First-principles data

According to r2SCAN+rVV10 with HSE06 band edges, orthorhombic AlInN₂(100) [wurtzite (11-20)] deposited on cubic CdF₂(110) has a hole barrier from AlInN₂ into CdF₂ of 3.76 eV and an electron barrier from CdF₂ into AlInN₂ of 1.05 eV. At the r2SCAN+rVV10 with HSE06 band edges level, C2/c PrNbO4(22-1) on F-43m AlAs(111)A (remark: 4f levels left out) shows a hole barrier from PrNbO₄ into AlAs of -3.15 eV and an electron barrier from AlAs into PrNbO₄ of 0.105 eV. At the r2SCAN+rVV10 with HSE06 band edges level, cubic Rb₂S(111) deposited on tetragonal Na₂HgO₂(001), coincidence cell 3 shows a hole barrier from Rb₂S into Na₂HgO₂ of 0.692 eV and an electron barrier from Na₂HgO₂ into Rb₂S of 0.862 eV. According to r2SCAN+rVV10 with HSE06 band edges, SiO₂(101) [P4₁2₁2] deposited on orthorhombic PtF₄(100) has a hole barrier from SiO₂ into PtF₄ of -0.957 eV and an electron barrier from PtF₄ into SiO₂ of 3.30 eV.